Calculated properties

Formula & Space group & Case & Theory & Result \\
\hline
AlGa$_{2}$PAs$_{2}$ & I$\bar{4}$m2 & - & PET-OMat-S (machine-learned potential) & energy of formation -0.40 eV/atom \\
Hg$_{2}$Cd$_{3}$Te$_{5}$ & R3m & 1.5 GPa & DFT (r2SCAN) & volume 34.2 Å³/atom \\
VLi$_{3}$O$_{4}$ & P$\bar{4}$3n & - & r2SCAN+U & net moment 0.00 μB/atom \\
RbOCN & Cm & - & r2SCAN+rVV10 & density 2.97 g/cm³; energy above competing phases 17 meV/atom; cohesive energy 5.14 eV/atom \\